Calculated properties

Q: What does PET-OMAD-S (machine-learned potential) give for silicon carbide (SiC) (space group Cm, no. 8) (remark: doubtful: it relaxed to a cell whose proportions differ from the given one's by over 8%)?
A: The unit cell volume is 173.4 Å³ and the number of formula units Z is 8.

Q: What does HSE06 give for CuMoZr₂ (space group Fm3̄m, no. 225)?
A: The conventional cell volume (Z = 4) is 286.3 Å³ and the volume per atom is 17.89 Å³.

Task: estimate the HSE06 result for Rh2O3(II)-type aluminum oxide.
Answer: volume of the conventional unit cell (Z = 4) 165.4 Å³ and volume per atom 8.270 Å³

Q: What does PET-OMAD-S (machine-learned potential) give for tellurium (Te) (space group Pm3̄m, no. 221)?
A: The unit cell volume is 31.12 Å³ and the number of atoms in the cell is 1.